Computed values

HSE predicts that KCuThTe3 (Cmcm) has a calculated bandgap energy of 1.7 eV.
SevenNet-l3i5 (machine-learned potential) gives hexagonal Mo2CSi (P-6m2, no. 187) a G_VRH of 82.45 GPa, an aggregate Young's modulus Y (VRH) of 216.7 GPa, an elastic tensor component C11 of 307.0 GPa, an elastic tensor component C12 of 143.9 GPa, an elastic tensor component C13 of 131.7 GPa and an elastic tensor component C33 of 318.8 GPa.
HSE predicts that trigonal Sr2AcN2Cl (P-3m1, no. 164) has a calculated smallest valence-to-conduction band separation at the same k-point of 1.86 eV.
LDA+U predicts that an isolated sheet of Cr2Se2Te has a net magnetic moment μ of 1.2 μ_B/atom.